DFT results

Calculations on monoclinic PdHfSe2 (P21/c, #14) with r2SCAN+rVV10 yield a distance to the convex hull of 170 meV per atom, an atomisation energy per atom of 5.15 eV/atom, a mass density of 7.93 g/cm³ and a formation enthalpy with spin-orbit coupling of -1.014 eV/atom.
Calculations on monoclinic FrAgGeO3 (C2/m, #12) with r2SCAN yield a distance to the convex hull of 29 meV per atom, a mass density of 5.46 g/cm³ and a formation enthalpy with spin-orbit coupling of -1.381 eV/atom.
With r2SCAN+U+rVV10, we obtain for TiICl2 (P-1) a distance to the convex hull of 9 meV per atom, a mass density of 3.47 g/cm³ and a formation enthalpy with spin-orbit coupling of -1.563 eV/atom.
With r2SCAN, we obtain for tetragonal Nb2FePdSn2 (I-42d, #122) a distance to the convex hull of 48 meV per atom, an atomisation energy per atom of 4.92 eV/atom, a mass density of 8.64 g/cm³ and a formation enthalpy with spin-orbit coupling of -0.224 eV/atom.
With r2SCAN, we obtain for cubic RuSi64 (P-43m, #215) a distance to the convex hull of 50 meV per atom, an atomisation energy per atom of 4.67 eV/atom and a mass density of 2.44 g/cm³.
With r2SCAN, we obtain for triclinic PZT 80/20 (P1, #1) a distance to the convex hull of 35 meV per atom, an atomisation energy per atom of 6.03 eV/atom, a mass density of 7.93 g/cm³ and a formation enthalpy with spin-orbit coupling of -2.606 eV/atom.
Calculations on monoclinic CsAsS2 (C2/c, #15) with r2SCAN+rVV10 yield a distance to the convex hull of 65 meV per atom, an atomisation energy per atom of 3.26 eV/atom and a mass density of 3.35 g/cm³.
Calculations on monoclinic Cs5RbH6 (C2/m, #12) with r2SCAN+rVV10 yield a distance to the convex hull of 8 meV per atom, an atomisation energy per atom of 1.85 eV/atom and a mass density of 3.46 g/cm³.
With r2SCAN+U+rVV10, we obtain for rhombohedral Na2Mn3I2Cl6 (R-3m, #166) a distance to the convex hull of 54 meV per atom, a mass density of 3.25 g/cm³ and a formation enthalpy with spin-orbit coupling of -1.536 eV/atom.
With r2SCAN+rVV10, we obtain for monoclinic K2SrNpBr8 (P2/m, #10) a distance to the convex hull of 89 meV per atom, an atomisation energy per atom of 3.62 eV/atom, a mass density of 3.80 g/cm³ and a formation enthalpy with spin-orbit coupling of -1.897 eV/atom.
With r2SCAN+U, we obtain for rhombohedral cobalt hexafluorosilicate (R-3, #148) a distance to the convex hull of 0.0 meV per atom and a mass density of 3.75 g/cm³.
Calculations on CsMgAt3 (P63/mmc) with r2SCAN+rVV10 yield a distance to the convex hull of 0.0 meV per atom, a mass density of 6.03 g/cm³ and a formation enthalpy with spin-orbit coupling of -1.109 eV/atom.